crystal & symmetry & system & functional & median mean free path (MFP) of heat-conducting phonons [nm] & median v$_g$ (heat carriers) [km/s] & thermal-conductivity-weighted median phonon lifetime [ps] \\
\hline
Ti2Ge3Si & C2221 & at 300 K & r2SCAN & 87 & 3.4 & 23 \\
wurtzite AlSb & P63mc & at 300 K & r2SCAN+rVV10 & 270 & 2.4 & 90 \\